{"compound": "LaTiRh intermetallic", "space_group": "P4/nmm", "method": "r²SCAN", "volume of the conventional unit cell (6 atoms) [Å³]": 132.9}
{"compound": "MnFe6Co intermetallic", "space_group": "P4/mmm", "method": "SevenNet-l3i5 (machine-learned potential)", "unit cell volume [Å³]": 91.53, "number of formula units Z": 1}
{"compound": "2H-MoTe2", "space_group": "P63/mmc", "method": "rVV10", "cell volume [Å³]": 160.3, "number of atoms in the cell": 6}
{"compound": "Hf5Te", "space_group": "C2/m", "method": "r²SCAN", "conventional cell volume (Z = 2) [Å³]": 265.9, "volume per atom [Å³]": 22.16}
{"compound": "tin silicide (Sn5Si3)", "space_group": "Amm2", "method": "HISS", "cell volume V [Å³]": 454.1, "number of formula units Z": 2}
{"compound": "Sn16Te7O40", "space_group": "P1", "method": "r2SCAN+rVV10", "cell volume V [Å³]": 881.4, "number of formula units Z": 1, "volume per atom [Å³]": 13.99}
{"compound": "ScCoC2", "space_group": "P4/nmm", "method": "MACE-MPA-0 (machine-learned potential)", "conventional cell volume [Å³]": 81.53, "number of formula units Z": 2}
{"compound": "HfSiO4", "space_group": "I-4m2", "method": "r²SCAN", "cell volume [Å³]": 134.2, "number of atoms in the cell": 12, "volume per atom [Å³]": 11.18}